Computed values

DFT-r2SCAN gives Au7Bi2 (R-3m) a resistivity–mean free path product along the worst axis of 46.5 ×10⁻¹⁶ Ω m².

DFT-r2SCAN predicts that ZrTaAlC (P6̄m2, #187) has a cell volume per atom of 16 Å^3/atom.

r2SCAN with HSE06 band edges gives N_O in Bi₁₄O₁₆(SeO₄)₅ (C2, #5) (4c site (0.19, 0.76, 0.95)) an E_ZPL (electron capture, initial charge 0) of 2.62 eV, a Franck–Condon shift for electron capture at charge 0 of 0.75 eV, an average phonon energy ⟨ħω⟩ for electron trapping at a defect of charge 0 of 59 meV, a Huang–Rhys factor (lower bound) for electron capture in the 0 charge state of 12.7, a classical energy barrier to non-radiative electron capture by the defect in charge state 0 of 1.17 eV and a peak emission energy Eem for electron capture at charge 0 (if radiative) of 1.87 eV.

r2SCAN+rVV10 gives orthorhombic CuGeO₃ (Pmma, #51) an energy offset ΔE to the next same-spin valence band of 0.00 eV.

r2SCAN+D3(BJ) predicts that NSe2 (Im-3) has a softest optical mode frequency at q = 0 (negative if unstable) of -27.71 cm^-1.

DFT-PBEsol predicts that Ba₂Ag₅BiSe₃S₃ (Cm, #8) has an E_f of -0.7 eV per atom.

r2SCAN+rVV10 with HSE06 band edges gives Ni on In's site in In7AlAs8 (F-43m) (site 4a at 0 0 0, in the growth that favours it most) a formation energy with the Fermi level at midgap of 1.53 eV.

DFT-PBEsol gives CaPbSeS (P4mm, #99) a directional harmonic mean hole mass ⟨1/mh*⟩⁻¹ of 0.095 m₀, a VRH shear modulus G of 31.79 GPa, a Young's modulus (Voigt–Reuss–Hill average) of 80.29 GPa, a stiffness matrix element C11 of 99.41 GPa and a stiffness matrix element C12 of 52.10 GPa.

DFT-r2SCAN gives Sc2Cu2Bi (P4/mbm) a resistivity–mean free path product along the worst axis of 46.9 ×10⁻¹⁶ Ω m².

DFT-r2SCAN gives KInSi (P6̄m2, #187) a softest optical mode frequency at q = 0 (negative if unstable) of 82.29 cm^-1.

r2SCAN+rVV10 gives Cs3Ta2S11 (P21/c) a formation energy relative to the convex hull of 0.0 meV atom⁻¹, a cohesive energy of the solid of 4.35 eV per atom, a mass per unit volume of 3.99 g/cm^3 and a formation energy E_f calculated with spin–orbit coupling (SOC) of -1.046 eV per atom.

DFT-r2SCAN predicts that Y4Co4Ga (C2/m) has a G-modulus of 27.9 GPa, a Young's modulus E of 75.0 GPa, a Poisson's ratio (μ) of 0.34, a mass per unit volume of 6.21 g/cm^3, an incompressibility K of 77.9 GPa and an elastic anisotropy index Aᵁ of 0.36.